formula, space group, theory, result
trigonal Ru3Co2NiAl6, No. 164, GGA-PBEsol, unit cell volume (Z = 1) 147.6 Å³
GaAlB2N4, P3m1, rev-vdW-DF2, unit cell volume (8 atoms) 84.40 Å³
monoclinic Zn3HgS3Se, No. 6, r²SCAN, unit cell volume 174.4 Å³; number of formula units Z 1
EuEr2S4, Pnma, r²SCAN, unit cell volume (Z = 4) 658.6 Å³; volume per atom 23.52 Å³
orthorhombic Sn5C, No. 69, PET-OMAD-S (machine-learned potential), unit cell volume 1427 Å³; number of atoms in the cell 48; volume per atom 29.73 Å³
tetragonal MgIn2SnN4, No. 121, HSE12, unit cell volume 232.9 Å³; number of atoms in the cell 16
Ba3As2P4N8O6, P-1, GGA-PBEsol, unit cell volume 311.6 Å³; number of formula units Z 1
Sr2LaRh, R3m, PET-OMAD-S (machine-learned potential), "unit cell volume (hexagonal axes, 12 atoms) 468.3 Å³"
cubic NiSn, No. 198, optB88-vdW, unit cell volume (Z = 4) 134.7 Å³
rhombohedral GeSb2SeTe3, No. 160, LDA, "unit cell volume (hexagonal axes, Z = 3) 598.1 Å³"
orthorhombic Pd2Au2In3, No. 65, r²SCAN, unit cell volume 260.0 Å³; number of formula units Z 2
CaBi4S7, C2/m, r²SCAN+rVV10, unit cell volume (24 atoms) 611.8 Å³
NiSi, P4/nmm, r²SCAN, unit cell volume (4 atoms) 45.43 Å³; volume per atom 11.36 Å³
HfTiNb2N4, P2/m, PET-MAD-S 1.6 (machine-learned potential), unit cell volume 85.59 Å³; number of atoms in the cell 8
monoclinic AlGaPAs, No. 5, PET-OMat-S (machine-learned potential), unit cell volume 710.8 Å³; number of formula units Z 8
monoclinic Li2SnPbSe3, No. 8, PET-OMAD-S (machine-learned potential), unit cell volume 338.5 Å³; number of formula units Z 2; volume per atom 24.18 Å³
tetragonal TiPd7, No. 139, HSE, unit cell volume (Z = 2) 237.5 Å³; volume per atom 14.85 Å³
Ti3Mg2, R-3m, GGA-PBEsol, unit cell volume (hexagonal axes) 273.9 Å³; number of formula units Z 3
orthorhombic CsBaBr3, No. 63, r²SCAN, unit cell volume 874.4 Å³; number of atoms in the cell 20
cubic PdBe2Al, No. 225, r²SCAN, unit cell volume (16 atoms) 180.2 Å³
monoclinic Li2CSe3, No. 12, GGA-PBE, unit cell volume (24 atoms) 564.9 Å³; volume per atom 23.54 Å³
Nb3MoS8, R3m, HSE06+D3(BJ), "unit cell volume (hexagonal axes, Z = 3) 632.4 Å³"
tetragonal Co2NiRhAg4Cu8, No. 99, GGA-PBEsol, unit cell volume (16 atoms) 203.2 Å³
monoclinic BiAlB2O6, No. 15, r²SCAN, unit cell volume 362.0 Å³; number of atoms in the cell 40
orthorhombic Pd2Rh2Cu, No. 63, SevenNet-0 (machine-learned potential), unit cell volume 286.3 Å³; number of atoms in the cell 20
monoclinic Ra4GaTe5, No. 12, r²SCAN, unit cell volume 1838 Å³; number of formula units Z 4
cubic CoNi3Si8, No. 221, SevenNet-l3i5 (machine-learned potential), unit cell volume 157.9 Å³; number of atoms in the cell 12; volume per atom 13.16 Å³
rhombohedral KNdSe2, No. 166, HSE, "unit cell volume (hexagonal axes, 12 atoms) 372.9 Å³"
CaCdSi, P-62m, r²SCAN+rVV10, unit cell volume (9 atoms) 198.2 Å³; volume per atom 22.02 Å³
La2O2(SO4), C2/c, optB88-vdW, unit cell volume (Z = 4) 496.8 Å³; volume per atom 13.80 Å³
orthorhombic Mo2WNi3P3, No. 38, MACE-MPA-0 (machine-learned potential), unit cell volume 217.0 Å³; number of formula units Z 2
orthorhombic Ge2H6O2S, No. 63, rVV10, unit cell volume (Z = 4) 601.2 Å³